First-principles data

r2SCAN+rVV10 with HSE06 band edges gives Fm-3m Cs2TeBr6(100) on Cmc21 Bi2GeO5(100) a valence offset (film less substrate) of 0.842 eV and a conduction offset (film less substrate) of -0.253 eV.
DFT (r2SCAN) gives Ba5Rh2Au (No. 140) a width of hyperbolic range of 0.00 eV and a mean interband ε2 from 800 to 2500 nm of 25.